Co3Pt5 in P4/mmm was studied in MACE-MPA-0 (machine-learned potential), where its unit cell volume equals 112.9 Å³, its number of atoms in the cell equals 8 and its volume per atom equals 14.11 Å³.
Within TM, WAlC2 in P3m1, #156 is found to have a unit cell volume of 49.87 Å³ and a number of atoms in the cell of 4.
GeBi2Sb2Se7 in P3m1, #156 was studied in rVV10, where its unit cell volume equals 338.1 Å³ and its number of formula units Z equals 1.
Th2Ru6C5 in P4/mbm, #127 was studied in r2SCAN, where its unit cell volume equals 346.3 Å³, its number of formula units Z equals 2 and its volume per atom equals 13.32 Å³.
Within PBEsol, Ru2PtNiSi4 in Amm2, #38 is found to have a unit cell volume (16 atoms) of 206.7 Å³.
Within rVV10, Ta2NbMo2S10 in Cm, #8 is found to have a unit cell volume of 579.8 Å³, a number of atoms in the cell of 30 and a volume per atom of 19.33 Å³.
Ga2AsSb in Pmn21 was studied in LDA, where its unit cell volume equals 199.5 Å³, its number of formula units Z equals 2 and its volume per atom equals 24.94 Å³.
Within r2SCAN+rVV10, Cs2NaScH6 in Fm-3m, #225 is found to have a unit cell volume of 711.2 Å³ and a number of formula units Z of 4.
Mg2SSe in P3m1, #156 was studied in PBEsol, where its unit cell volume equals 97.06 Å³ and its number of formula units Z equals 1.
Mn3Fe4V6O24 in P-1, #2 was studied in r2SCAN+U, where its unit cell volume (Z = 1) equals 470.6 Å³.
Within r2SCAN+rVV10, Ga2O(CN2)2 in Cm, #8 is found to have a unit cell volume (18 atoms) of 254.5 Å³.
Within PBEsol, MnP-type RhGe is found to have a unit cell volume (Z = 4) of 119.3 Å³.